Computed values

Within r²SCAN, Y2Au3Ga4Al (P-4m2) (remark: metallic, and in good metals electrons carry most of the heat) is found to have a bulk over shear modulus of 2.80, a longitudinal sound speed of 4.12 km/s, a transverse sound speed of 2.02 km/s, a mean sound speed of 2.27 km/s, a Debye temperature of 253 K and a minimum lattice thermal conductivity of 0.63 W/(m K).
Ti4In3 (P63/m) was studied in r²SCAN, where its states at the Fermi level equals 0.45 per eV per atom.
Within evGW@r²SCAN, sodium lithium niobium oxide (NaLi2Nb3O6) (Cm, No. 8) is found to have a theoretical band gap of 2.6 eV.
indium zinc vanadium fluoride (InZnVF6) (P312, No. 149) (ferromagnetic (10-10) sheets with alternating magnetization) was studied in r²SCAN, where its largest spin moment on one atom equals 1.904 μB and its energy relative to the ferromagnetic start equals 8.38 meV per V atom.
Within r²SCAN, magnesium zinc oxide (MgZn2O3) (Cmc2_1, No. 36) is found to have a volume of 12 Å³/atom.
Within r²SCAN, the TaMo3B2C2 (100) surface (Amm2, No. 38) (Mo2BC-terminated, with TaMoBC beneath) is found to have a work function of 4.3 eV.
Ti4Mn3Pt intermetallic (Pmmm, No. 47) was studied in r²SCAN, where its shear modulus equals 78 GPa.
Within r²SCAN+U, Cs2PuI2Br4 (C2/m, No. 12) is found to have a nearest neighbours (Pu–Br) of 2.76 Å, a nearest neighbours (Pu–I) of 3.00 Å and a nearest neighbours (Cs–Br) of 3.90 Å.
iron nickel phosphide (Fe3NiP2) (P-62m, No. 189) was studied in r²SCAN, where its bulk modulus equals 179 GPa.
Within r²SCAN+U, gold chromium fluoride (AuCrF6) (R-3, No. 148) is found to have a shear modulus of 27.8 GPa, a Young's modulus of 69.7 GPa, a Poisson ratio of 0.25, a density of 6.02 g/cm³, a hydrostatic bulk modulus of 45.4 GPa and a universal anisotropy index of 4.3.
vanadium gallium carbide (V3Ga2C) (P4_132, No. 213) was studied in r²SCAN, where its volume equals 12 Å³/atom.
Tm5Ru2 intermetallic (C2/c, No. 15) was studied in r²SCAN, where its resistivity times mean free path along worst axis equals 43.6 ×10⁻¹⁶ Ω m².
Within r²SCAN, zirconium gallium germanide (ZrGa2Ge) (Amm2, No. 38) is found to have an energy of formation of -0.5 eV/atom.
cesium cerium protactinium sulfide (Cs2Ce2PaS6) (C2/m, No. 12) was studied in r²SCAN+rVV10, where its site moments (Ce) equals 1.00 μB and its site moments (Pa) equals 0.89 μB.
B2 NiMn (Pm-3m, No. 221) (uniaxially strained by +0.8% along [110]) was studied in MEAM (force field), where its lowest optical phonon at the zone centre (negative if imaginary) equals 298.2 cm⁻¹.
Within r²SCAN+U, lithium vanadium fluoride (Li4V2F9) (P-3c1, No. 165) is found to have a magnetisation of 0.39 T.
Ba2Sr5Sb3O2 (I4/mmm) was studied in r²SCAN+rVV10, where its nearest neighbours (Sr–O) equals 2.46 Å, its nearest neighbours (Ba–O) equals 3.34 Å and its nearest neighbours (Sr–Sb) equals 3.38 Å.
Within r²SCAN+rVV10 with HSE06 band edges, Cmcm TiSi2(010) on R-3c ScBO3(10-14) (remark: this method failed a lab check: a barrier's change between two metals on one substrate) is found to have an electron barrier of 1.50 eV and a hole barrier of 4.81 eV.
NaGeAsSe3 (P2_1/m, No. 11) was studied in r²SCAN+rVV10 shifted to the HSE06 gap, where its refractive index at 589 nm (perpendicular to the bc plane) equals 3.62, its refractive index at 589 nm (along c) equals 4.52 and its refractive index at 589 nm (along b) equals 5.23.
Within r²SCAN, IrPd12Pt12Cu7 intermetallic (P4/mmm, No. 123) is found to have a bulk modulus of 215 GPa.
Within GGA-PBEsol, Nb3Rh intermetallic (Pm-3n, No. 223) ((001)-plane biaxial strain: +1.5%, cell clamped out of plane) is found to have a density of states within about 0.2 eV of the Fermi level of 0.788 states/eV per atom, an energy relative to the unstrained cell of 11.82 meV/atom and a mean in-plane stress, positive in tension of 7.331 GPa.
Within PET-OMat-S (machine-learned potential), Bi3Tl3Se2STe3 (Cm, No. 8) is found to have a lowest optical phonon at the zone centre (negative if imaginary) of 28.21 cm⁻¹.
barium indium bismuth arsenide (Ba2InBiAs) (P2_1/m, No. 11) was studied in r²SCAN+rVV10, where its site moments (In) equals 0.03 μB.
Within r²SCAN+rVV10, Ba2OSe (Pnma) is found to have a bulk modulus of 37 GPa.
Within r²SCAN, LaTiSbO6 (P-31c, No. 163) is found to have an electron Frohlich coupling of 4.49, an electron polaron binding of 300 meV and a mean longitudinal polar phonon of 65 meV.
Within HSE06+D3, gamma′-trinickel aluminide is found to have a volume of 11 Å³/atom.
Within r²SCAN, Na2ZnGe (Cmcm) is found to have a quadrupole coupling size (Zn) of 39.2 MHz, a highest NQR line (Zn) of 11.8 MHz, a field gradient Vzz (Ge) of -1.09 ×10²¹ V/m², a field gradient's asymmetry (Ge) of 0.02, a quadrupole coupling size (Ge) of 5.17 MHz and a highest NQR line (Ge) of 0.861 MHz.
Y5Co2Al intermetallic (I4/mcm, No. 140) was studied in r²SCAN, where its shear modulus equals 23.7 GPa, its Young's modulus equals 62.4 GPa, its Poisson ratio equals 0.32, its density equals 4.96 g/cm³, its hydrostatic bulk modulus equals 56.6 GPa and its universal anisotropy index equals 1.3.
Within GGA-PBEsol, strontium titanium ruthenium oxide (Sr2TiRuO6) (Fm-3m, No. 225) is found to have a volume of 12 Å³/atom.
monoclinic sodium nickelate (600 K) was studied in r²SCAN+U, where its median speed (heat carriers along the worst direction) equals 2.4 km/s and its median lifetime (heat carriers along the worst direction) equals 3.7 ps.
Within GGA-PBEsol, barium gallium selenide (Ba2GaSe) (Cmcm, No. 63) is found to have a theoretical band gap of 0.0 eV.
CrMnFeAl intermetallic (R3m, No. 160) was studied in r²SCAN, where its plasma frequency equals 2.11 eV, its rms Fermi velocity equals 2.07 ×10⁵ m/s, its resistivity times mean free path equals 26.1 ×10⁻¹⁶ Ω m², its lowest plasma frequency equals 0.88 eV, its highest plasma frequency equals 2.51 eV and its resistivity times mean free path along best axis equals 19.0 ×10⁻¹⁶ Ω m².